Calculated properties

formula	space group	functional	result
Ga4P3As	I-42m	GFN1-xTB (tight binding)	conventional cell volume (16 atoms) 365.0 Å³
YMgZr2	P4mm	r²SCAN	conventional cell volume 101.1 Å³; number of formula units Z 1
distorted inverse spinel LiCuVO₄	-	r²SCAN	cell volume 283.6 Å³; number of atoms in the cell 28; volume per atom 10.13 Å³
MgCu₂SnSSe₃	Cm, No. 8	r²SCAN	unit-cell volume 369.7 Å³; number of formula units Z 2
Pd3PtTe8	C2/m	r2SCAN+rVV10	unit cell volume 589.7 Å³; number of atoms in the cell 24
PtSiCSn	R3m, No. 160	optB88-vdW	cell volume (hexagonal axes) 190.9 Å³; number of formula units Z 3
Ni₂Ir₂Be₃B	Cmmm, No. 65	GGA-PBE	cell volume V 156.6 Å³; number of formula units Z 2
Ba₃GeO₅	I4/mcm, No. 140	GGA-PBE	volume of the conventional unit cell (36 atoms) 659.7 Å³
ErHg₂	P6/mmm, No. 191	r²SCAN	volume of the unit cell 69.42 Å³; number of formula units Z 1
Mn₃Ir₂PdNi₆	Pmm2, No. 25	PET-OMat-S (machine-learned potential)	volume of the conventional unit cell (Z = 1) 147.8 Å³
Cs2CoO3	Cmcm	r²SCAN	unit cell volume 535.7 Å³; number of atoms in the cell 24
In₂Al₄N₃P₃	P3m1, No. 156	r2SCAN-L	unit cell volume 202.9 Å³; number of formula units Z 1
K2MgH3F	Immm	PET-MAD-S 1.6 (machine-learned potential)	volume of the unit cell (Z = 2) 216.1 Å³
Ta3V7FeAl	P3m1	r²SCAN	volume of the conventional unit cell (Z = 1) 172.8 Å³
Ca₂LaTaO₆	R3̄, No. 148	HSE	cell volume V (hexagonal axes, 30 atoms) 432.8 Å³; volume per atom 14.43 Å³
Y₂GeS	R3̄m, No. 166	r²SCAN	unit cell volume (hexagonal axes) 283.5 Å³; number of atoms in the cell 12; volume per atom 23.63 Å³
Ce₃Al	P6₃/mmc, No. 194	r²SCAN	cell volume V 211.4 Å³; number of formula units Z 2
CdHg₂Se₃	Cc, No. 9	r²SCAN	volume of the conventional unit cell 703.7 Å³; number of formula units Z 4
rock salt TaC	Fm3̄m, No. 225	GGA-PBE	cell volume V 89.68 Å³; number of atoms in the cell 8
ZnCm₂TiO₆	P2₁/c, No. 14	r²SCAN	cell volume V 239.4 Å³; number of atoms in the cell 20
In₃AsTe₃	Pmm2, No. 25	HSE	unit cell volume 241.5 Å³; number of formula units Z 1; volume per atom 34.50 Å³
CsTl₂I₄	I4/mmm, No. 139	r2SCAN+rVV10	unit cell volume (28 atoms) 1284 Å³
GdOF	Cmme, No. 67	PET-OMat-S (machine-learned potential)	conventional cell volume (Z = 4) 150.8 Å³
K2ZnCdSTe2	Cm	r²SCAN	unit cell volume 443.6 Å³; number of atoms in the cell 14
Ga₃P₂As	I4̄m2, No. 119	DFT-LDA	unit cell volume 246.1 Å³; number of atoms in the cell 12
NaBiS2	R-3m	r²SCAN	volume of the conventional unit cell (hexagonal axes) 286.9 Å³; number of atoms in the cell 12
Ta₃AlC₂ MAX phase	-	GGA-PBEsol	unit cell volume (Z = 2) 156.8 Å³
Sc₂VN₃	P3̄m1, No. 164	PET-OMAD-S (machine-learned potential)	cell volume V 60.20 Å³; number of atoms in the cell 6; volume per atom 10.03 Å³
AgAuCd₂	Fm3̄m, No. 225	r²SCAN	unit cell volume (16 atoms) 299.5 Å³
CaMnGe	P6̄2m, No. 189	r²SCAN	unit-cell volume (Z = 3) 189.1 Å³
Pb₃In₃Mo₂S₄	P3m1, No. 156	r²SCAN	unit-cell volume (Z = 1) 284.8 Å³; volume per atom 23.73 Å³
Ni₄BP	P2₁/m, No. 11	r²SCAN	unit-cell volume 116.9 Å³; number of formula units Z 2